[DFT-r2SCAN] Ba3SnO5 [I4/mcm]: cell volume V (36 atoms) = 664.9 Å³, volume per atom = 18.47 Å³
[DFT-HSE06] orthorhombic PbSrGeO4 [P212121]: cell volume V (Z = 4) = 443.8 Å³, volume per atom = 15.85 Å³
[DFT-r2SCAN] Y3Ag2Al [P4/mmm]: cell volume V (Z = 1) = 142.4 Å³
[DFT-r2SCAN] trigonal PbLi5 [P-3m1]: cell volume V (Z = 1) = 112.9 Å³
[DFT-r2SCAN] Zr6FeGa2 [P-62m]: cell volume V = 179.2 Å³, number of atoms in the cell = 9
[MS-B86bl] orthorhombic AlNiIrCu [Pmmm]: cell volume V = 49.20 Å³, number of formula units Z = 1, volume per atom = 12.30 Å³
[DFT-r2SCAN] orthorhombic AlSrSbTe4 [Pnma]: cell volume V (Z = 4) = 1099 Å³
[DFT-PBEsol] cubic Ir2Nd [Fd-3m]: cell volume V = 438.2 Å³, number of atoms in the cell = 24
[DFT-r2SCAN] EuGe2-type BaSi2: cell volume V (3 atoms) = 76.54 Å³
[DFT-r2SCAN] hexagonal Mn4SiC2As [P-6m2] (remark: not the ground state; doubtful): cell volume V = 88.17 Å³, number of atoms in the cell = 8
[r²SCAN+rVV10] TaWSe4 [Pm]: cell volume V (12 atoms) = 256.1 Å³
[DFT-PBE] orthorhombic VNbO5 [Pmc21]: cell volume V = 225.3 Å³, number of atoms in the cell = 14
[DFT-PBEsol] CuPt-type AgPt: cell volume V (hexagonal axes) = 93.76 Å³, number of atoms in the cell = 6
[r²SCAN+U+rVV10] tetragonal FeK2CsCl5 [I4/mcm]: cell volume V (Z = 4) = 1034 Å³, volume per atom = 28.72 Å³
[DFT-PBEsol] triclinic TlHSnF6 [P1] (remark: doubtful): cell volume V = 151.8 Å³, number of atoms in the cell = 9
[PET-MAD-S 1.6 (machine-learned potential)] cubic Laves phase Ir2Sr: cell volume V = 458.1 Å³, number of formula units Z = 8